DFT results

Task: estimate the DFT (r2SCAN) result for Zn2Sc2O5 [R3m].
Answer: vibrational entropy at 50 K 9.9 J/(mol K), vibrational entropy at 100 K 42.3 J/(mol K), vibrational entropy at 200 K 116.1 J/(mol K), vibrational entropy at 298 K 180.0 J/(mol K), vibrational entropy at 600 K 316.8 J/(mol K) and vibrational entropy at 1000 K 426.6 J/(mol K)